{"formula": "AgZn8Ga5", "sg": "I-4", "xc": "r2SCAN meta-GGA", "field gradient Vzz (Ag) [×10²¹ V/m²]": 2.47, "field gradient's asymmetry (Ag)": 0.00}
{"formula": "LaSc2Fe9", "sg": "R-3m", "xc": "r2SCAN meta-GGA", "field gradient Vzz (La) [×10²¹ V/m²]": -10.4, "field gradient's asymmetry (La)": 0.00, "quadrupole coupling size (La) [MHz]": 51.8, "highest NQR line (La) [MHz]": 11.1, "field gradient Vzz (Sc) [×10²¹ V/m²]": 0.43, "field gradient's asymmetry (Sc)": 0.00}